DFT results

formula  space group  theory  total magnetic moment per formula unit [μB]
Ta5Mn3  No. 123  DFT (r2SCAN)  0.00